First-principles data

With r2SCAN+rVV10, we obtain for alpha-SrCN2 a conventional cell volume of 262.6 Å³ and a number of formula units Z of 4.
With DFT (r2SCAN), we obtain for Hf3Mo3AsP2 in P-62m a unit cell volume of 144.8 Å³, a number of atoms in the cell of 9 and a volume per atom of 16.09 Å³.
With MACE-MPA-0 (machine-learned potential), we obtain for Ag2CdSn in P3m1 a cell volume of 86.14 Å³ and a number of formula units Z of 1.
Calculations on La2Ag15In2 in R-3m with DFT (r2SCAN) yield a unit cell volume (hexagonal axes, 57 atoms) of 1156 Å³.
Calculations on ScOI in C2/m with r2SCAN+D4 yield a unit cell volume of 541.4 Å³ and a number of formula units Z of 8.
With DFT (r2SCAN), we obtain for Sc3Ni8Si4 in Fm-3m a unit cell volume (120 atoms) of 1506 Å³ and a volume per atom of 12.55 Å³.
With DFT (PBEsol), we obtain for WMo3N4 in P63mc a conventional cell volume (16 atoms) of 157.6 Å³ and a volume per atom of 9.852 Å³.
Calculations on V4OF11 in P1 with r2SCAN+U yield a unit cell volume of 199.0 Å³, a number of atoms in the cell of 16 and a volume per atom of 12.44 Å³.
Calculations on TlCaHfF7 in Cmcm with r2SCAN0 yield a volume of the unit cell of 645.6 Å³ and a number of formula units Z of 4.
With r2SCAN+rVV10, we obtain for Bi4O4Se3 in Amm2 a unit-cell volume of 429.9 Å³ and a number of atoms in the cell of 22.
With DFT (r2SCAN), we obtain for Rb3WH7 in Fmm2 a cell volume of 731.7 Å³, a number of atoms in the cell of 44 and a volume per atom of 16.63 Å³.
With DFT (PBEsol), we obtain for Sn5Si7 in P3m1 a unit cell volume of 307.6 Å³, a number of atoms in the cell of 12 and a volume per atom of 25.63 Å³.
Calculations on Ca2Rh5SiB2 in P4/mbm with DFT (r2SCAN) yield a unit-cell volume of 268.6 Å³ and a number of formula units Z of 2.
Calculations on LiBS2O8 in C2 with DFT (r2SCAN) yield a cell volume V (24 atoms) of 279.1 Å³.
Calculations on Hg3ZnTe4 in Fmm2 with DFT (PBEsol) yield a cell volume V of 1045 Å³ and a number of formula units Z of 4.
With DFT (r2SCAN), we obtain for MgGeTl2In2O8 in Cm a unit cell volume of 405.3 Å³, a number of atoms in the cell of 28 and a volume per atom of 14.48 Å³.
With rigid-ion Morse (force field), we obtain for Li2CaSiO4 in I-42m a unit cell volume (16 atoms) of 167.2 Å³ and a volume per atom of 10.45 Å³.
Calculations on Ti3V2Hf3 in Immm with DFT (PBEsol) yield a conventional cell volume (16 atoms) of 277.3 Å³.
With DFT (r2SCAN), we obtain for InAl4P3N2 in R3m a unit cell volume (hexagonal axes) of 513.4 Å³ and a number of atoms in the cell of 30.
Calculations on CdWN2 in P63/mmc with hybrid DFT (HSE06) yield a unit-cell volume of 89.07 Å³ and a number of atoms in the cell of 8.
Calculations on Hf3AsPS3 in P-6 with revPBE yield a cell volume V of 163.5 Å³, a number of formula units Z of 1 and a volume per atom of 20.44 Å³.
With hybrid DFT (HSE06), we obtain for Cs2SeTe2 in Cmc21 a volume of the unit cell of 935.8 Å³ and a number of atoms in the cell of 20.
With SevenNet-0 (machine-learned potential), we obtain for CoNi3Cu3 in R3m a cell volume V (hexagonal axes, Z = 3) of 235.1 Å³.
Calculations on MnCr2O5 in Cmcm with r2SCAN+rVV10 yield a unit cell volume of 333.4 Å³ and a number of atoms in the cell of 32.